Simulation summary

Crystal; Symmetry; Case; Method; Result
Ni5GaSe8; F-43m, no. 216; -; r2SCAN; volume per atom 18.8 Å^3/atom
CuGa2AsTe2; I-4m2, no. 119; Te on the As site (TeAs), growth conditions giving the lowest defect formation energy; r²SCAN+rVV10 with HSE06 band edges; "formation energy in the +1 charge state with the Fermi level at the valence band maximum 0.14 eV; formation energy in the 0 charge state with the Fermi level at the valence band maximum 1.07 eV; formation energy in the -1 charge state with the Fermi level at the valence band maximum 2.71 eV"